Computed values

Calculations on triclinic NbP2S6 [P1] (at 600 K) with r2SCAN+rVV10 yield a lattice thermal conductivity κL of an individual 100 nm crystallite along the a axis of 1.9 W m-1 K-1, a b-axis κph within one 100 nm crystallite of 1.9 W m-1 K-1 and an intragranular κ_lat along the c axis (grain size 100 nm) of 0.85 W m-1 K-1.